Calculated properties

[GGA-PBE] eta-AuSn4 (Ccce): unit-cell volume = 525.8 Å³, number of atoms in the cell = 20
[PET-MAD-S 1.6 (machine-learned potential)] TaYCa₂F₁₂ (C222): unit cell volume (32 atoms) = 416.5 Å³, volume per atom = 13.02 Å³
[PET-OMat-S (machine-learned potential)] ordered Ta₀.₅Nb₀.₅C (P4/mmm): conventional cell volume (4 atoms) = 45.31 Å³
[rMS-RPBEl] RuV (P4/mmm): unit cell volume = 26.78 Å³, number of atoms in the cell = 2